We ran r2SCAN and r2SCAN+rVV10 on BOF in #8 (remark: signs depend on the cell's orientation) and found that its r42^el is 0.73 pm/V, its r62^el is 0.63 pm/V, its r31^el is -0.38 pm/V, its r21^el is 0.52 pm/V, its r23^el is 0.62 pm/V and its r53^el is -0.39 pm/V.
We ran r²SCAN on ZrPdSn in F-43m (remark: signs depend on the cell's orientation) and found that its r41^el is 1.79 pm/V.
We ran r2SCAN and r2SCAN+rVV10 on Cs3BiO3 in P213 (remark: signs depend on the cell's orientation) and found that its r41^el is 0.07 pm/V.
We ran r²SCAN on LBO (LiB3O5) in #33 (remark: signs depend on the cell's orientation) and found that its r42^el is 0.51 pm/V, its r51^el is -0.42 pm/V, its r23^el is 0.50 pm/V, its r33^el is -0.05 pm/V and its r13^el is -0.44 pm/V.
When TeSO4 in #9 is calculated with r²SCAN (remark: signs depend on the cell's orientation), the r11^el is -1.32 pm/V, the r53^el is -0.93 pm/V, the r51^el is -0.74 pm/V, the r13^el is -0.77 pm/V, the r31^el is -0.83 pm/V and the r21^el is 0.07 pm/V.
When Cu2CdSiSe2S2 in Fmm2 is calculated with r²SCAN (remark: signs depend on the cell's orientation), the r42^el is -1.95 pm/V, the r23^el is -1.91 pm/V, the r51^el is 0.07 pm/V, the r33^el is -1.32 pm/V and the r13^el is 0.07 pm/V.
We ran r²SCAN on Ba3(BO3)(PO4) in #186 (remark: signs depend on the cell's orientation) and found that its r13^el is 0.23 pm/V, its r33^el is 0.24 pm/V and its r51^el is 0.24 pm/V.
We ran r²SCAN on BaCO3 in R3m (remark: signs depend on the cell's orientation) and found that its r22^el is -1.56 pm/V, its r33^el is 0.82 pm/V, its r13^el is -0.22 pm/V and its r51^el is -0.28 pm/V.
When rippite (KNbSi2O7) is calculated with r²SCAN (remark: signs depend on the cell's orientation), the r33^el is -2.73 pm/V, the r51^el is -0.84 pm/V and the r13^el is -0.85 pm/V.
We ran r²SCAN on PbB5O7F3 in #36 (remark: signs depend on the cell's orientation) and found that its r51^el is 1.04 pm/V, its r13^el is 1.00 pm/V, its r33^el is -0.70 pm/V, its r42^el is -0.48 pm/V and its r23^el is -0.55 pm/V.